[DFT (PBEsol)] Ga3AlP4 (space group Pmm2): conventional cell volume (8 atoms) = 161.7 Å³, volume per atom = 20.21 Å³
[DFT (r2SCAN)] tetragonal Cl5CuFr2 (space group No. 123): volume of the unit cell (8 atoms) = 274.3 Å³
[SCAN+rVV10] hexagonal CuMoNi (space group No. 187): unit-cell volume = 36.33 Å³, number of atoms in the cell = 3, volume per atom = 12.11 Å³
[MS-PBEl] tetragonal SSe3Sr4 (space group No. 123): unit-cell volume = 248.1 Å³, number of formula units Z = 1
[PET-OMAD-S (machine-learned potential)] tetragonal AgBiSe4Si (space group No. 82): unit cell volume (14 atoms) = 369.2 Å³
[r2SCAN+rVV10] rhombohedral Cu2MnTe2 (space group No. 166): conventional cell volume (hexagonal axes) = 696.6 Å³, number of formula units Z = 6
[r2SCAN+rVV10] ZnRh2SnO6 (space group C2/m): cell volume (Z = 8) = 956.0 Å³
[PBE+D3] cubic BaCsI3 (space group No. 221): conventional cell volume (5 atoms) = 295.4 Å³
[DFT (r2SCAN)] trigonal Cr7Ti5 (space group No. 164): unit cell volume (12 atoms) = 165.6 Å³
[optB88-vdW] tetragonal Al3As2P (space group No. 119): cell volume V = 271.2 Å³, number of formula units Z = 2, volume per atom = 22.60 Å³
[DFT (r2SCAN)] orthorhombic Al2Ba3P4 (space group No. 62): unit cell volume = 986.8 Å³, number of atoms in the cell = 36
[GAM] VMoN (space group Imma): unit cell volume (Z = 4) = 135.0 Å³, volume per atom = 11.25 Å³
[rev-vdW-DF2] HfSSe (space group P63mc): cell volume V = 140.1 Å³, number of formula units Z = 2, volume per atom = 23.35 Å³
[hybrid DFT (HSE06)] monoclinic BaClN3 (space group No. 11): unit cell volume (10 atoms) = 197.1 Å³
[DFT (r2SCAN)] In3PTe3 (space group Cm): cell volume V = 466.1 Å³, number of formula units Z = 2
[MACE-MPA-0 (machine-learned potential)] trigonal Mg4SSeTe2 (space group No. 156): volume of the unit cell = 237.5 Å³, number of formula units Z = 1
[r2SCAN+rVV10] monoclinic Bi2BrCuO4 (space group No. 12): cell volume (Z = 2) = 262.9 Å³
[r2SCAN+U] rhombohedral AlCrF4Li6O4 (space group No. 160): conventional cell volume (hexagonal axes) = 392.2 Å³, number of atoms in the cell = 48
[DFT (PBEsol)] trigonal BaCa2CuO8SiSn (space group No. 143): unit cell volume = 186.6 Å³, number of atoms in the cell = 14, volume per atom = 13.33 Å³
[r2SCAN+rVV10] cubic Br6Cs2LiSb (space group No. 225): unit cell volume (Z = 4) = 1328 Å³, volume per atom = 33.19 Å³
[DFT (r2SCAN)] triclinic H7O9P3Rb2 (space group No. 2): conventional cell volume (42 atoms) = 573.7 Å³
[DFT (r2SCAN)] tetragonal Be2CuGaTe4 (space group No. 121): unit-cell volume (Z = 2) = 398.8 Å³, volume per atom = 24.92 Å³
[DFT (LDA)] triclinic Al10GaInN6P6 (space group No. 1): unit cell volume = 356.9 Å³, number of atoms in the cell = 24
[r2SCAN+rVV10] ellisite (Tl3AsS3) (space group R3m): cell volume V (hexagonal axes, Z = 3) = 565.5 Å³, volume per atom = 26.93 Å³